Computed values

Crystal; Symmetry; Functional; Result
HgBe4I10; C2/m, #12; r²SCAN; net moment 0.00 μB per formula unit
Si15CS32; I-4; B3LYP; total magnetic moment 0.00 μB/formula unit